* orthorhombic SiP2 in Pbam, at 300 K: r²SCAN+rVV10 κ_L along a 12 W/m·K, b-direction phonon thermal conductivity k_ph 2.4 W/m·K, c-axis lattice thermal conductivity 94 W/m·K
* C14H18Cu2N2O14 in P-1: r²SCAN+rVV10 bulk modulus B_0 28 GPa